Simulation summary

| crystal | symmetry | case | theory | remark | result | expt. |
|---|---|---|---|---|---|---|
| C15 TaV2 | - | - | vdW-DF-cx | - | net magnetization 0.0 Bohr magnetons per atom | - |
| Y3RhPt2Ga2Sn | Amm2, #38 | - | DFT-r2SCAN | - | incompressibility 117 GPa | - |
| orthorhombic dicobalt silicide (101)/hexagonal boron nitride (0001) stack | - | - | r2SCAN+rVV10 | this method failed a lab check: work of separation | work of separation per unit area 0.587 J/m2 | - |
| BaLa4Se5 | C2/m, #12 | - | r2SCAN+rVV10 | - | minimum lanthanum–selenium bond distance d_min 3.02 Å; minimum barium–selenium bond distance d_min 3.16 Å | - |
| SrPt2SnSb | P21/m, #11 | - | DFT-r2SCAN | - | Sb 5s electron count per atom (filled states) 1.7; mean energy of the filled antimony 5s states measured from the Fermi level -9.87 eV; Sb 5p electron count per atom (filled states) 3.6; mean energy of the filled antimony 5p states measured from the Fermi level -3.88 eV | - |
| LaCuO2 | P63/mmc, #194 | - | HISS | - | incompressibility 112 GPa | LaCuO2 (delafossite, R-3m): bulk modulus = 154 GPa (powder, 298 K, 3rd-order Birch-Murnaghan fit, high-pressure XRD) |
| CuCoO2 delafossite | - | absolute temperature 300 K | r2SCAN+U | - | cutoff frequency for 50% of the phonon heat transport in 100 nm grains 203 cm^-1; cutoff frequency for 90% of the phonon heat transport in 100 nm grains 335 cm^-1 | - |
| RbSr10SnSb9 | Iba2, #45 | - | DFT-HSE06 | - | theoretical E_g (direct) 1.07 eV | - |
| herzenbergite (SnS) | - | Mg replacing Sn (MgSn), optimal growth conditions for forming the defect | r2SCAN+rVV10 with HSE06 band edges | - | defect formation energy of the 0 charge state for E_F at the valence band edge 1.11 eV; defect formation energy of the -1 charge state for E_F at the valence band edge 2.43 eV; defect formation energy of the -2 charge state for E_F at the valence band edge 3.89 eV | - |
| Cu2MnHfS4 | I-42m | - | DFT-HSE06 | - | theoretical E_g 2.7 eV | - |
| CsCuZrSeS2 | Cmcm, #63 | - | r2SCAN+rVV10 | - | Cu NQCC (absolute value) 2.15 MHz; highest pure quadrupole resonance frequency of copper 1.20 MHz; main component V_zz of the EFG tensor at Zr 3.24 ×10²¹ V/m²; quadrupole asymmetry parameter for zirconium 0.25; Zr NQCC (absolute value) 13.8 MHz; highest pure quadrupole resonance frequency of zirconium 4.09 MHz | - |
| Mg2Rh5BeB2 | P4/mbm | - | DFT-r2SCAN | - | unscreened plasma energy of the conduction electrons 4.90 eV; minimum unscreened ħω_p over polarizations 3.50 eV; lowest bulk plasmon energy 17.20 eV; plasmonic FOM (−Re ε/Im ε) at 633 nm 0.19; percentage of solar radiation absorbed by an opaque slab 40 %; luminous transmittance of a 10 nm thick film 33 % | - |
| Ca2MgSnCl8 | P2/m, #10 | - | r2SCAN+rVV10 | - | E_above_hull 39 meV per atom; E_coh 3.91 eV atom⁻¹; crystal density 2.66 g/cm³; formation energy with SOC -2.224 eV atom⁻¹ | - |
| CdZn4SeTe4 (100) surface | Imm2, #44 | slab thickness = 8.6 Å | rev-vdW-DF2 | - | surface electron affinity χ 3.7 eV | - |
| Sc5Mg2Hf2Ga4B16 | R-3m, #166 | - | DFT-r2SCAN | - | V/N 11 Å³ per atom | - |
| Ag3SbS4 | Pmn21, #31 | - | DFT-r2SCAN | - | E_above_hull 9 meV per atom; E_coh 3.05 eV atom⁻¹; crystal density 4.92 g/cm³; formation energy with SOC -0.178 eV atom⁻¹ | - |
| SrIr2GeSi | I4mm | - | DFT-r2SCAN | - | density of states at the Fermi energy including spin-orbit interaction 0.24 per eV per atom | - |
| Ho2Ti2O7 | Fd-3m, #227 | - | DFT-r2SCAN | - | 1D u_rms(Ho) at 0 K 0.039 Å; 1D u_rms(Ti) at 0 K 0.046 Å; 1D u_rms(O) at 0 K 0.055 Å | - |
| Y2Zn2Ga | C2/m, #12 | - | DFT-r2SCAN | - | average Bader volume of Y 17.7 Å³; average Bader volume of Zn 23.8 Å³; average Bader volume of Ga 23.7 Å³ | - |
| MgCo6AsP3 | P-6m2, #187 | - | DFT-r2SCAN | - | single-crystal elastic constant C11 343 GPa; single-crystal elastic constant C12 125 GPa; single-crystal elastic constant C13 137 GPa; single-crystal elastic constant C33 286 GPa; single-crystal elastic constant C44 80.4 GPa | - |
| Ca4Lu2Mn3Al9 | C2, #5 | - | DFT-r2SCAN | - | crystal density 4.14 g/cm³; energy relative to competing phases 61 meV per atom; E_coh 3.59 eV atom⁻¹; DOS(E_F) 0.53 per eV per atom | - |
| La4As2PSe | P2/m, #10 | - | r2SCAN+rVV10 | - | DOS(E_F) 0.26 per eV per atom | - |
| MgSeO4 | P2/c | no spin | r2SCAN+rVV10 | - | V/N 10 Å³ per atom | - |
| NdPdAs | P63/mmc | electrons | r2SCAN + SOC | The undoped crystal's own electrons and holes change the coefficient by 10 μV/K or more up to 10²¹ per cm³ at 300 K, up to 10²¹ at 600 K and up to 10²¹ at 900 K, and the second set's often at heavier doping and lower temperature too. Those values hang on the overlap, and on giving electrons and holes the same relaxation time. r2SCAN can close a real gap. In the DFT code and without spin-orbit coupling, HSE06 gives these bands no gap | peak τ-scaled power factor σS²/τ at 300 K 3.0 ×10¹⁰ W/(m K² s); peak τ-scaled power factor σS²/τ at 600 K 10 ×10¹⁰ W/(m K² s); peak τ-scaled power factor σS²/τ at 900 K 15 ×10¹⁰ W/(m K² s) | - |